At the DFT-HSE06 level, Se2S7 (P3_1, No. 144) shows a computed least direct gap of 3.12 eV.

At the DFT-r2SCAN level, Hg2CdZnS4 (I-42m) shows a computed least direct gap of 0.76 eV.